Calculations on Ru4Zr3Sc (R-3m, #166) with DFT-r2SCAN yield a partial DOS of Sc 3d states at E_F per eV and Sc atom of 0.15, a partial DOS of Zr 4d states at E_F per eV and Zr atom of 0.21 and a partial DOS of Ru 4d states at E_F per eV and Ru atom of 0.17.